DFT results

[r2SCAN] Sc2SbS (space group Pnma): unit-cell volume = 353.3 Å³, number of formula units Z = 4
[PBE] tetragonal Ba3MgBi2 (space group I4/mmm): unit-cell volume (Z = 4) = 977.0 Å³
[PET-OMat-S+D3(BJ) (machine-learned potential)] 1T-HfS2: cell volume (Z = 1) = 64.49 Å³
[HSEsol] orthorhombic Cu2SiSe3 (space group Cmc2_1): cell volume V = 487.9 Å³, number of formula units Z = 4
[SevenNet-0 (machine-learned potential)] cubic Pt3Al7 (space group Im-3m): volume of the unit cell (Z = 4) = 684.3 Å³, volume per atom = 17.11 Å³
[PET-OMAD-S (machine-learned potential)] trigonal V2C (space group P-3m1): unit cell volume (3 atoms) = 31.68 Å³, volume per atom = 10.56 Å³
[r2SCAN+rVV10] tetragonal VTe (space group P4/nmm): unit cell volume (4 atoms) = 101.8 Å³
[PET-OMAD-S (machine-learned potential)] SnGe (space group F-43m): volume of the conventional unit cell = 228.1 Å³, number of formula units Z = 4
[PBE+U] monoclinic Li2Hf2MnF14 (space group C2/m): unit-cell volume (Z = 2) = 516.0 Å³
[PBE] monoclinic AlIn2GaPAs3 (space group Pm): volume of the conventional unit cell (16 atoms) = 418.1 Å³
[AM05] 2H delafossite AgAlO2: unit cell volume = 87.86 Å³, number of atoms in the cell = 8
[PBE] tetragonal CsTlI4 (space group I-4): unit cell volume (Z = 2) = 663.8 Å³
[r2SCAN-L] antiperovskite Ca3SnO: unit-cell volume = 111.2 Å³, number of formula units Z = 1
[r2SCAN] CrZrNbN3 (space group I4mm) (remark: doubtful): unit-cell volume (12 atoms) = 129.0 Å³
[PBEsol] cubic MnRhNiSi (space group F-43m): conventional cell volume = 194.2 Å³, number of formula units Z = 4, volume per atom = 12.13 Å³
[r2SCAN+rVV10] rhombohedral TlBiSe2 (space group R-3m): unit cell volume (hexagonal axes, 12 atoms) = 353.8 Å³, volume per atom = 29.48 Å³
[PBE] SnGeO4 (space group P21212): unit cell volume = 131.2 Å³, number of formula units Z = 2
[EAM (force field)] hexagonal Fe2Mo (space group P6_3/mmc): unit cell volume = 157.7 Å³, number of formula units Z = 4
[N12] rhombohedral Hf2WAl3 (space group R-3m): cell volume (hexagonal axes) = 310.5 Å³, number of atoms in the cell = 18
[PBE+U] GdCr4Si2 (space group P42/mnm): unit cell volume = 203.4 Å³, number of formula units Z = 2
[TM] monoclinic KBe4As2P (space group C2/m): cell volume V = 259.3 Å³, number of atoms in the cell = 16
[PBEsol] orthorhombic Sc2SiSe (space group Cmcm): volume of the unit cell (16 atoms) = 297.8 Å³, volume per atom = 18.61 Å³
[r2SCAN] tetragonal La2Bi2In2O (space group I4/mmm): volume of the conventional unit cell (14 atoms) = 412.6 Å³
[r2SCAN] tetragonal AgZn2BO4 (space group I-42m): unit cell volume = 166.4 Å³, number of atoms in the cell = 16
[PET-MAD-S 1.6 (machine-learned potential)] tetragonal LiBiTa2N4 (space group I-4m2): volume of the unit cell = 186.4 Å³, number of formula units Z = 2, volume per atom = 11.65 Å³
[PBE+D3(BJ)] orthorhombic In4Se3S (space group Pmn2_1): cell volume = 460.1 Å³, number of atoms in the cell = 16
[r2SCAN] orthorhombic Y6Ir5 (space group Immm): unit cell volume (22 atoms) = 473.7 Å³, volume per atom = 21.53 Å³
[r2SCAN+rVV10] tetragonal BeF2 (space group P4_12_12): conventional cell volume = 129.6 Å³, number of atoms in the cell = 12
[PBEsol] cubic PbSiCl6 (space group Fm-3m): volume of the unit cell = 1023 Å³, number of atoms in the cell = 32
[r2SCAN] tetragonal NaAgInF6 (space group P4_2nm): unit cell volume (18 atoms) = 256.7 Å³
[r2SCAN] orthorhombic CrP (space group Pnma): volume of the conventional unit cell = 111.4 Å³, number of formula units Z = 4
[PBE+D3] tetragonal Cd2HgSeTe2 (space group I-4m2): cell volume V (12 atoms) = 396.9 Å³, volume per atom = 33.08 Å³